Simulation summary

Crystal; Symmetry; Case; Method; First-shell Cl bond distance (max.) [Å]; Strain along the (001) plane normal [%]
Ta2GaCl6; C2/m, No. 12; ε_biax = -0.5% in the (001) plane; r2SCAN+rVV10; 2.546; 0.211